First-principles data

DFT-PBEsol predicts that Ga5P2As2Sb (I-4m2) has a volume of the unit cell of 453.3 Å³ and a number of formula units Z of 2. RPBE gives LiI (Fm-3m) a volume of the unit cell of 231.8 Å³, a number of atoms in the cell of 8 and a volume per atom of 28.97 Å³. DFT-PBE predicts that Ho3Ni4Bi8 (Pbam) has a volume of the unit cell of 726.9 Å³ and a number of atoms in the cell of 30. DFT (r2SCAN) predicts that SmIrSi (Pnma) has a volume of the unit cell of 221.4 Å³ and a number of formula units Z of 4. AFQMC gives B1 BaO a volume of the unit cell of 169.6 Å³, a number of formula units Z of 4 and a volume per atom of 21.20 Å³. DFT (r2SCAN) predicts that Y2ScFeGe3 (C2/m) has a volume of the unit cell (Z = 4) of 561.7 Å³. PET-OMat-S (machine-learned potential) predicts that La2Pd4InAl (P-3m1) has a volume of the unit cell of 174.5 Å³ and a number of formula units Z of 1. DFT (LDA) gives CsCl-type CsBr a volume of the unit cell (2 atoms) of 72.10 Å³ and a volume per atom of 36.05 Å³.